Simulation summary

K2CoSnO4 (space group I-4, No. 82) by r2SCAN+U -> abs(m_spin) on Co (SOC) 2.50 μB, total m_s (with SOC) 3.00 μB per formula unit
Mg2Cu3Zn (space group P6_3/mmc, No. 194) by DFT-r2SCAN -> σ_abs/V for a small spherical nanoparticle in water at λ = 400–700 nm 18 μm²/μm³, σ_abs/V for a small spherical nanoparticle in water at λ = 700–1350 nm 2.7 μm²/μm³
Nb3S5 (space group P1), holes by r2SCAN + spin-orbit coupling (remark: The undoped crystal's own electrons and holes change the coefficient by 10 μV/K or more up to 10²⁰ per cm³ at 300 K, up to 10²⁰ at 600 K and up to 10²⁰ at 900 K, and the second set's often at heavier doping and lower temperature too. Those values hang on the overlap, and on giving electrons and holes the same relaxation time. r2SCAN can close a real gap. HSE06 gives these bands no gap) -> maximum S²σ/τ at 300 K 2.8 ×10¹⁰ W/(m K² s), maximum S²σ/τ at 600 K 6.4 ×10¹⁰ W/(m K² s), maximum S²σ/τ at 900 K 9.3 ×10¹⁰ W/(m K² s)
cubic BAs (110)/tetragonal ZnSb2O6 (101) by r2SCAN+rVV10 with HSE06 band edges -> band offset VBM(BAs) − VBM(ZnSb2O6) 2.71 eV, band offset CBM(BAs) − CBM(ZnSb2O6) 1.65 eV